DFT results

| compound | symmetry | system | measured | functional | remark | result |
|---|---|---|---|---|---|---|
| γ′-V2O5 | Pnma | at 300 K | - | DFT (r2SCAN) | - | median group speed of heat-carrying modes in the direction of best heat conduction 2.3 km/s; median relaxation time of heat-carrying phonons along the highest-κ direction 2.1 ps |
| yttrium scandium platinum silicide Y2ScPt3Si4 | P-4m2 | - | - | DFT (r2SCAN) | - | optical absorption per unit volume of a small spherical particle in water between 400 and 700 nm 17 μm²/μm³; optical absorption per unit volume of a small spherical particle in water between 700 and 1350 nm 7.1 μm²/μm³ |
| barium lanthanum zinc sulfide BaLa2ZnS5 | I4/mcm | - | a = 7.982, c = 13.671 Å (tetragonal) | DFT (r2SCAN) | - | cell parameter a 8.008 angstrom; cell parameter along the c axis 13.68 angstrom; ρ_calc 4.853 g/cm3; mean nearest-neighbor separation 2.616 angstrom |
| zirconium oxide | Pca2_1 | interstitial Ni | - | r²SCAN with HSE06 band edges | further charges may be stable | number of unpaired electrons in the +4 charge state 0.00; number of unpaired electrons in the +3 charge state 1; number of unpaired electrons in the +2 charge state 2; number of unpaired electrons in the +1 charge state 1; number of unpaired electrons in the 0 charge state 0.00; number of unpaired electrons in the -2 charge state 0.00 |
| C24H16S2 | P2_1/c | - | - | SCC-DFTB+LJ (tight binding) | doubtful | directional harmonic mean hole mass ⟨1/m_h*⟩⁻¹ 4.870 m₀ |
| silver bismuth molybdenum oxide AgBiMo2O8 | I-4m2 | - | - | r²SCAN shifted to the HSE06 gap | - | refractive index in the long-wavelength limit 2.15; electronic dielectric constant 4.62; n(589 nm) 2.22; static electronic birefringence 0.133; birefringence at 589 nm 0.156; Abbe coefficient 21 |
| GdVO4 | I41/amd | -0.8% uniaxial strain along [001] | - | hybrid DFT (HSE06) | - | calculated energy band gap 4.5 eV |
| scandium hafnium zirconium phosphide Sc3HfZr2P6 | C2/m | - | - | DFT-PBEsol | - | aggregate compressional wave velocity V_P 6.562 km/s; transverse sound velocity v_t of the polycrystalline aggregate 3.812 km/s; elastic Debye temperature θ_D 482.0 K |
| amorphous Ge0.5Se0.5 | - | - | - | r²SCAN+rVV10 | a learned potential made the glass; this method failed its lab check; its conductivities tend to be low | Allen-Feldman thermal conductivity at 600 K 0.208 W m-1 K-1 |
| amorphous Si0.84Sr0.16O1.84 | - | - | - | r²SCAN+rVV10 | a learned potential made the glass; this method failed its lab check; its conductivities tend to be low | thermal conductivity at 300 K from Allen-Feldman theory 0.745 W m-1 K-1; thermal diffusivity D at T = 300 K 0.426 mm²/s |
| yttrium manganese carbide Y2MnC2 | Pnma | - | - | DFT (r2SCAN) | - | modulus of rigidity 71.1 GPa; Young's modulus E 176 GPa; transverse contraction ratio 0.24; ρ_calc 5.46 g/cm3; bulk modulus 112 GPa; Ranganathan–Ostoja-Starzewski anisotropy index 0.32 |
| TiAuIn intermetallic | F-43m | - | - | DFT (r2SCAN) | - | F_vib(50 K) 27 meV per atom; F_vib(100 K) 23 meV per atom; F_vib(200 K) 2 meV per atom; F_vib(298 K) -30 meV per atom; F_vib(600 K) -172 meV per atom; F_vib(1000 K) -419 meV per atom |
| cesium bismuth manganese selenide CsBiMnSe3 | Cmcm | - | - | r²SCAN+rVV10 | - | energy above the hull (EAH) 28 meV per atom; atomisation energy per atom 3.41 eV atom⁻¹; ρ_calc 5.60 g/cm3; formation energy with SOC -0.879 eV atom⁻¹ |
| francium plutonium iodide Fr2PuI6 | Fm-3m | - | - | r²SCAN+rVV10 | - | energy above the hull (EAH) 0.0 meV per atom; ρ_calc 5.82 g/cm3; formation energy with SOC -1.472 eV atom⁻¹ |
| C38H36 | P-1 | - | - | r²SCAN + spin-orbit coupling | - | r2SCAN gap with SOC 1.30 eV |
| Cu3Ga intermetallic | I4/mmm | no spin | - | DFT (r2SCAN) | - | cell volume per atom 12 Å³ per atom |